First-principles data

compound & symmetry & method & unit-cell volume (hexagonal axes, 30 atoms) [Å³] \\
\hline
TiBi2AlO6 & R3 & PBEsol & 348.3 \\